Within r2SCAN+rVV10, ScHBrCl (P63mc) is found to have an energy of formation of -1.71 eV per atom.

Within r2SCAN with HSE06 band edges, interstitial H in Y4Al2O9 (P21/c) (in the growth that favours it most) (remark: further charges may be stable) is found to have a formation energy with Fermi level at valence band top (charge +1) of -2.46 eV and a formation energy with Fermi level at valence band top (charge -1) of 5.25 eV.

Within r2SCAN+SOC, Sc6CrTe2 (P-62m) is found to have a magnetic anisotropy constant of -0.090 MJ/m³ and a magnetic anisotropy energy of -0.11 meV per magnetic atom.

Within HSE06, the As_Si defect (next to 3 Mo, 5 Si and 2 W) in ordered W0.75Mo0.25Ge0.5Si1.5 (C2/m) (1/18 substitution) (remark: doubtful: it includes the strain energy of another functional's geometry) is found to have a substitution energy of 1.11 eV.

Within r2SCAN, ordered LaIr2Ga1.5Al0.5 (P-4m2) is found to have a reflectance (450 nm) of 56 %, a reflectance (550 nm) of 53 %, a reflectance (633 nm) of 54 % and a reflectance (650 nm) of 54 %.

Nb5Sr5O16 (Pmn21) was studied in r2SCAN, where its nearest neighbours (Nb–O) equals 1.83 Å and its nearest neighbours (Sr–O) equals 2.46 Å.

RuBi3O7 (C2221) was studied in HSE06, where its calculated least direct gap equals 1.11 eV.

Within r2SCAN+rVV10 with HSE06 band edges, F-43m BeSe(111)A on Pmn21 Cu2CdSiS4(010) is found to have a valence offset (film less substrate) of 0.41 eV and a conduction offset (film less substrate) of 1.38 eV.